DFT results

Au2Zn2Sn in #139 by DFT-r2SCAN => absorption cross section per unit volume of a small sphere in water from 400 to 700 nm 11 μm²/μm³, absorption cross section per unit volume of a small sphere in water from 700 to 1350 nm 2.2 μm²/μm³